Computed values

According to r²SCAN+U, Fe2F7 (space group I4/mmm) has a volume of the conventional unit cell of 228.6 Å³ and a number of formula units Z of 2.

According to PBEsol, SrIrF6 (space group R-3) (remark: doubtful) has a volume of the conventional unit cell (hexagonal axes, 24 atoms) of 434.5 Å³ and a volume per atom of 18.10 Å³.

At the BEEF-vdW level, Mn2ReFeB4 (space group Pm) shows a volume of the conventional unit cell (8 atoms) of 70.61 Å³.

According to PBE, Cu2PbTiO4 (space group I-4m2) has a volume of the conventional unit cell (16 atoms) of 211.3 Å³.

According to HSEsol, CuGePS (space group R3m) has a volume of the conventional unit cell (hexagonal axes) of 220.2 Å³, a number of formula units Z of 3 and a volume per atom of 18.35 Å³.

According to r²SCAN+rVV10, RuCoAl (space group Cmcm) has a volume of the conventional unit cell of 153.6 Å³ and a number of formula units Z of 4.

According to r²SCAN, HfPdPtZn (space group I-4m2) has a volume of the conventional unit cell (Z = 2) of 126.8 Å³.

At the SG4 level, VCr2 (space group Fd-3m) shows a volume of the conventional unit cell of 292.5 Å³ and a number of formula units Z of 8.

At the r²SCAN+rVV10 level, Pb5SnSe6 (space group C2/m) shows a volume of the conventional unit cell (Z = 2) of 686.6 Å³.

According to r²SCAN, RbSrScF6 (space group Imma) has a volume of the conventional unit cell (Z = 4) of 634.7 Å³ and a volume per atom of 17.63 Å³.

According to r²SCAN, SrYScTe4 (space group P2/m) has a volume of the conventional unit cell of 252.8 Å³ and a number of formula units Z of 1.

According to r²SCAN+rVV10, alpha-GeS has a volume of the conventional unit cell of 168.6 Å³, a number of formula units Z of 4 and a volume per atom of 21.07 Å³.

According to r²SCAN, ordered Sn0.3125Ge0.6875 (space group Pm) has a volume of the conventional unit cell of 425.2 Å³ and a number of atoms in the cell of 16.

According to r²SCAN, TiNiPdPt (space group I-4m2) has a volume of the conventional unit cell of 111.1 Å³, a number of formula units Z of 2 and a volume per atom of 13.89 Å³.

According to PBEsol, Ru2ZnGa (space group I4/mmm) has a volume of the conventional unit cell (Z = 4) of 220.1 Å³.

According to PBE, α-PdBi2 has a volume of the conventional unit cell of 314.0 Å³ and a number of atoms in the cell of 12.

At the r²SCAN level, Cu2ZnGeTe4 (space group I-42m) shows a volume of the conventional unit cell of 435.2 Å³ and a number of atoms in the cell of 16.

At the PBEsol level, Ba2AgLiTe2F2 (space group P-4m2) shows a volume of the conventional unit cell (8 atoms) of 190.5 Å³.

At the SevenNet-0 (machine-learned potential) level, TiRhCoPb (space group F-43m) (remark: not the ground state) shows a volume of the conventional unit cell (Z = 4) of 257.0 Å³.

According to r²SCAN+U, Ba2GaUO6 (space group Fm-3m) has a volume of the conventional unit cell of 578.0 Å³ and a number of atoms in the cell of 40.

At the r²SCAN level, quartz-type GaAsO4 shows a volume of the conventional unit cell (18 atoms) of 247.5 Å³.

According to r²SCANh, Zn2I5Cl (space group C2/c) has a volume of the conventional unit cell of 1293 Å³ and a number of formula units Z of 4.

At the r²SCAN level, La8RuRh2Pd (space group P2/m) shows a volume of the conventional unit cell (12 atoms) of 399.5 Å³ and a volume per atom of 33.29 Å³.

According to PET-MAD-S 1.6 (machine-learned potential), CdHfN2 (space group I41/amd) has a volume of the conventional unit cell (16 atoms) of 201.7 Å³.